Simulation summary

r2SCAN+rVV10 run on Rb₄U₃PuS₁₂ (Im3̄m, No. 229) finished: calculated electronic band gap E_g with SOC included = 0.41 eV
HSE06 run on Cu0.75Ag2.25PSe4 (Pmn21), random alloy finished: calculated electronic band gap E_g with SOC included = 1.33 eV
HSE06 run on telluronevskite (Bi3TeSe2) (P-3m1) finished: calculated electronic band gap E_g with SOC included = 0.07 eV
HSE06 run on BaMg₃Sn₂ (C2/m, No. 12) finished: calculated electronic band gap E_g with SOC included = 0.00 eV
r2SCAN run on LaAgSn₂ (Cmcm, No. 63) finished: calculated electronic band gap E_g with SOC included = 0.00 eV
r2SCAN run on Cu5Au6Si (Immm) finished: calculated electronic band gap E_g with SOC included = 0.00 eV
HSE06 run on CuAlTe₀.₇₅S₁.₂₅ (I4̄2d, No. 122), random alloy finished: calculated electronic band gap E_g with SOC included = 2.16 eV
r2SCAN run on LaRhSn2 (Cmcm) finished: calculated electronic band gap E_g with SOC included = 0.00 eV
HSE06 run on Ga₁.₂₅Y₀.₇₅Se₃ (Cc, No. 9), random alloy (remark: The cell didn't keep the structure that is given, since its atoms moved up to 2.6 Å from their sites, so its values are those of a distorted form) finished: calculated electronic band gap E_g with SOC included = 1.93 eV
HSE06 run on Y3In3TiSe8 (R-3m) finished: calculated electronic band gap E_g with SOC included = 0.00 eV
r2SCANh run on Zn₂₀Al₁₉As₁₈P₃S₂₀ (Cm, No. 8) finished: calculated electronic band gap E_g with SOC included = 1.67 eV, density = 3.83 g/cc, ΔE vs. competing phases = 30 meV/atom
r2SCAN run on Rb₂Tl₃OsO₆ (C2/m, No. 12) finished: calculated electronic band gap E_g with SOC included = 0.00 eV
HSE06 run on BaGaSbF (P4/nmm, No. 129) finished: calculated electronic band gap E_g with SOC included = 0.00 eV
HSE06 run on Sr2PdSb2 (C2/m) finished: calculated electronic band gap E_g with SOC included = 0.00 eV
r2SCAN run on Mo₂Pt₉Cu (P4/mmm, No. 123) finished: calculated electronic band gap E_g with SOC included = 0.00 eV
r2SCAN run on TiPd₂Au (Pmmn, No. 59) finished: calculated electronic band gap E_g with SOC included = 0.00 eV